Simulation summary

Crystal  Method  Result
Pt5Se4 (001) grown on Ta (110)  r²SCAN+rVV10  separation work 3.38 J/m2; shortest nearest-neighbor distance across the interface 2.64 Å; contact potential difference Φ(Pt5Se4) − Φ(Ta) 0.39 eV
TlInSe2 (211) grown on CuGaSe2 (101)  r²SCAN+rVV10  separation work 0.645 J/m2; shortest nearest-neighbor distance across the interface 2.47 Å; interface dipole (ID) -0.610 eV